(0001)-oriented rhombohedral Gd2(C3H2O6)3·6H2O surface (R32, No. 155), Gd-terminated, with 3 O beneath, from the bulk band edges by HSE06 -> surface ionization potential 7.98 eV
Cs2RbFeF6 (Fm-3m), (110) surface, 6.5 Å film by HSE06 -> surface ionization potential 7.11 eV
(0 0 1)-oriented triclinic Na2Ir(OH)6 surface (P-1, No. 2), OH-terminated, with Na beneath, from the bulk band edges by HSE06 -> surface ionization potential 4.17 eV
Ba3SrO4 (Cmmm), (010) surface, ending in Ba2O2 over BaSrO2, from the bulk band edges by HSE06 -> surface ionization potential 3.41 eV
(1 0 0)-oriented orthorhombic BiScO4 surface (Cmmm, No. 65), O-terminated, with BiScO2 beneath, from the bulk band edges by r²SCAN -> surface ionization potential 7.65 eV
(0 0 1)-oriented orthorhombic K2CrO4 surface (Pnma, No. 62), K-terminated, with 2 O beneath, from the bulk band edges by HSE06 -> surface ionization potential 6.54 eV
(1 0 0)-oriented monoclinic AlH2P3O10·2H2O surface (P2/c, No. 13), H-terminated, with half a layer of O, H, H, half a layer of O and P beneath, from the bulk band edges by HSE06 -> surface ionization potential 7.88 eV
(0 1 0)-oriented orthorhombic SrGa2Se4 surface (Cccm, No. 66), terminated by half a layer of Sr, with Se beneath, from the bulk band edges by r2SCAN+rVV10 -> surface ionization potential 4.40 eV